We ran r2SCAN on Sc₁₂Co₅Te (scandium cobalt telluride) in Immm and found that its electronic density of states N(EF) with SO coupling is 0.44 per eV per atom.
We ran r2SCAN+U on Ca2FeTeO6 in P-1 and found that its average volume per atom is 12 Å^3/atom.
When C₆N₄ in P2₁/c ((010) in-plane biaxial strain of +1.6%) is calculated with rev-vdW-DF2, the strain energy per atom is 0.048 meV per atom and the avg. in-plane stress (+ = tension) is 0.263 GPa.
When intermetallic WMo₂Co₂ in I4mm is calculated with mBEEF, the DOS within ~0.2 eV of EF is 0.428 states/eV per atom, the spin polarisation near the Fermi level is -37.49 % and the largest local spin magnetic moment μ_spin is 1.150 Bohr magnetons.